DFT results

Formula; Space group; System; Functional; Cleavage energy [J/m²]
PbBr2; P63mc, #186; 2D form, 1-layer slab; r2SCAN+rVV10; 0.17